Task: estimate the r2SCAN meta-GGA result for the N_{O}-N_{O} associate in α-quartz germanium(IV) oxide.
Answer: relative energy of the most stable configuration found at 3.93 Å separation (q = -2, closest pair set to zero) 0.01 eV

Q: What does r2SCAN meta-GGA give for Cd3Pd2La [P6/mmm]?
A: The V/N is 21.5 Å^3/atom.